[r2SCAN] TaTiCAs [P-3m1]: interband ε_2 at 3 eV = 15, interband ε_2 at 5 eV = 11
[r2SCAN] TlAu3Rb2 [Pmma]: interband ε_2 at 0.5 eV = 17, interband ε_2 at 0.75 eV = 22, interband ε_2 at 1 eV = 19, interband ε_2 at 1.25 eV = 19, interband ε_2 at 1.5 eV = 22, interband ε_2 at 2 eV = 19
[r2SCAN] Cu2ScLaGe2 [P-3m1]: interband ε_2 at 0.5 eV = 31, interband ε_2 at 0.75 eV = 23, interband ε_2 at 1 eV = 21, interband ε_2 at 1.25 eV = 18, interband ε_2 at 1.5 eV = 17, interband ε_2 at 2 eV = 15
[r2SCAN] PtNi4Mn [F-43m]: interband ε_2 at 0.5 eV = 85, interband ε_2 at 0.75 eV = 42, interband ε_2 at 1 eV = 35, interband ε_2 at 1.25 eV = 33, interband ε_2 at 1.5 eV = 33, interband ε_2 at 2 eV = 27
[r2SCAN] NiNbTi4 [P4/mmm]: interband ε_2 at 3 eV = 16, interband ε_2 at 5 eV = 8.2
[r2SCAN] Li3AuHg2In3 [P-62m]: interband ε_2 at 0.5 eV = 55, interband ε_2 at 0.75 eV = 38, interband ε_2 at 1 eV = 34, interband ε_2 at 1.25 eV = 37, interband ε_2 at 1.5 eV = 32, interband ε_2 at 2 eV = 21
[r2SCAN] Cu2MgLaGe2 [P-3m1]: interband ε_2 at 0.5 eV = 44, interband ε_2 at 0.75 eV = 18, interband ε_2 at 1 eV = 16, interband ε_2 at 1.25 eV = 15, interband ε_2 at 1.5 eV = 15, interband ε_2 at 2 eV = 15
[r2SCAN+rVV10] Bi5YLa3 [P63/mcm]: interband ε_2 at 0.5 eV = 22, interband ε_2 at 0.75 eV = 22, interband ε_2 at 1 eV = 11, interband ε_2 at 1.25 eV = 12, interband ε_2 at 1.5 eV = 18, interband ε_2 at 2 eV = 20
[r2SCAN] MnMoNbTi [F-43m]: interband ε_2 at 3 eV = 21, interband ε_2 at 5 eV = 14
[r2SCAN] Sn4PtCo [R-3m]: interband ε_2 at 0.5 eV = 38, interband ε_2 at 0.75 eV = 25, interband ε_2 at 1 eV = 27, interband ε_2 at 1.25 eV = 22, interband ε_2 at 1.5 eV = 18, interband ε_2 at 2 eV = 27
[r2SCAN+rVV10] Te3Se [P4/mmm]: interband ε_2 at 3 eV = 0.51, interband ε_2 at 5 eV = 0.20
[r2SCAN] In2NbHf [P4/mmm]: interband ε_2 at 3 eV = 14, interband ε_2 at 5 eV = 12
[r2SCAN] ZnAuPtPd [F-43m]: interband ε_2 at 3 eV = 9.7, interband ε_2 at 5 eV = 6.0
[r2SCAN+rVV10] CuAuIn2Se4 [I-42m]: interband ε_2 at 0.5 eV = 4.6, interband ε_2 at 0.75 eV = 4.1, interband ε_2 at 1 eV = 3.9, interband ε_2 at 1.25 eV = 4.5, interband ε_2 at 1.5 eV = 6.0, interband ε_2 at 2 eV = 5.3
[r2SCAN] TiTaCuAu [P4mm]: interband ε_2 at 3 eV = 16, interband ε_2 at 5 eV = 9.6
[r2SCAN] Ga2Pd5La [Immm]: interband ε_2 at 0.5 eV = 45, interband ε_2 at 0.75 eV = 32, interband ε_2 at 1 eV = 29, interband ε_2 at 1.25 eV = 30, interband ε_2 at 1.5 eV = 25, interband ε_2 at 2 eV = 23
[r2SCAN] Ga5AuSc [P4/mmm]: interband ε_2 at 3 eV = 16, interband ε_2 at 5 eV = 6.9
[r2SCAN] ZrScAsP [P4/mmm]: interband ε_2 at 3 eV = 12, interband ε_2 at 5 eV = 9.8
[r2SCAN] Al4Au9Ag2 [P-3m1]: interband ε_2 at 0.5 eV = 108, interband ε_2 at 0.75 eV = 71, interband ε_2 at 1 eV = 43, interband ε_2 at 1.25 eV = 26, interband ε_2 at 1.5 eV = 18, interband ε_2 at 2 eV = 9.9
[r2SCAN] GaFeV4C2 [P-6m2]: interband ε_2 at 0.5 eV = 64, interband ε_2 at 0.75 eV = 39, interband ε_2 at 1 eV = 33, interband ε_2 at 1.25 eV = 36, interband ε_2 at 1.5 eV = 39, interband ε_2 at 2 eV = 24
[r2SCAN] hexagonal yttrium disilicide: interband ε_2 at 3 eV = 9.1, interband ε_2 at 5 eV = 10
[r2SCAN] In2MgBa2 [C2/m]: interband ε_2 at 0.5 eV = 41, interband ε_2 at 0.75 eV = 30, interband ε_2 at 1 eV = 23, interband ε_2 at 1.25 eV = 18, interband ε_2 at 1.5 eV = 18, interband ε_2 at 2 eV = 17
[r2SCAN] Ga16Ni3Sc4 [P4/mmm]: interband ε_2 at 0.5 eV = 48, interband ε_2 at 0.75 eV = 45, interband ε_2 at 1 eV = 41, interband ε_2 at 1.25 eV = 41, interband ε_2 at 1.5 eV = 39, interband ε_2 at 2 eV = 29
[r2SCAN+rVV10] Ba10Sb4O3 [I4/mmm]: interband ε_2 at 0.5 eV = 23, interband ε_2 at 0.75 eV = 9.5, interband ε_2 at 1 eV = 2.9, interband ε_2 at 1.25 eV = 0.89, interband ε_2 at 1.5 eV = 0.65, interband ε_2 at 2 eV = 2.6